Simulation summary

Formula  Symmetry  Functional  Result
ZrGa2 intermetallic  I4_1/amd, tetragonal  r2SCAN  crystal density 7.22 g cm⁻³; E_coh 4.40 eV per atom; density of states at the Fermi level 0.33 per eV per atom
Li6TiSi2O9  Cmc2_1, orthorhombic  r2SCAN  crystal density 2.63 g cm⁻³; decomposition energy ΔE_d (compound minus competing phases) 30 meV/atom; E_coh 5.47 eV per atom